Computed values

## magnesium chromite (space group Fd$\bar{3}$m)
PBEsol+U results
total (electronic + ionic) dielectric constant: 9
expt.: static permittivity = 10 (spinel)

## CrIrF6 (space group R-3), at 300 K
r2SCAN+U results
cubic anharmonicity of the forces at classical thermal amplitudes as a percentage of the harmonic term: 17
percent 4-phonon contribution to τ⁻¹ of heat-carrying phonons: 7
percentage of lattice thermal conductivity from wave-like tunnelling: 2

## TaPd$_8$Au$_2$ (space group C2/m)
r2SCAN results
average Ta Bader charge: 1.71 e
average Pd Bader charge: -0.17 e
average Au Bader charge: -0.17 e

## RbPuO$_3$Cl (space group P2$_1$/m)
r2SCAN results
V/N: 21 Å^3/atom

## La$_2$Pt$_4$AuAs$_3$ (space group P$\bar{4}$m2)
r2SCAN results
density of states at the Fermi level with spin-orbit coupling: 0.46 per eV per atom

## YSc$_3$Mg$_2$ (space group P4/mmm)
r2SCAN results
C11: 74.5 GPa
C12: 30.8 GPa
C13: 43.4 GPa
C33: 55.4 GPa
C44: 52.6 GPa
C66: 41.5 GPa

## Y$_2$SbBr$_2$ (space group P$\bar{3}$m1)
r2SCAN+rVV10 results
ΔH$_f$: -1.7 eV atom⁻¹

## BaLa4NiS4 (space group Cmcm)
r2SCAN results
magnetic moment: 0.0 μB/atom

## Sm$_3$NiAlS$_7$ (space group P6$_3$), temperature: 600 K
r2SCAN results
phonon frequency below which 50% of the heat is carried for a grain size of 100 nm: 39 cm^-1
phonon frequency below which 90% of the heat is carried for a grain size of 100 nm: 99 cm^-1

## SiMgON glass (34.3 at.% Si, 6 at.% Mg, 29.8 at.% O and 29.8 at.% N)
r2SCAN+rVV10 results
remark: a learned potential made the glass
harmonic specific heat at 500 K: 0.977 J/(g K)
harmonic specific heat at 600 K: 1.04 J/(g K)

## NaLiUS3 (space group P21/m)
r2SCAN results
ΔH$_f$: -1.7 eV atom⁻¹

## NaMg$_2$V$_3$O$_{10}$ (space group P$\bar{1}$)
r2SCAN results
elastic shear modulus: 38.8 GPa
modulus of elasticity: 99.7 GPa
Poisson's ratio ν: 0.29
ρ: 3.18 g/cm^3
bulk modulus: 76.6 GPa
universal anisotropic index: 0.37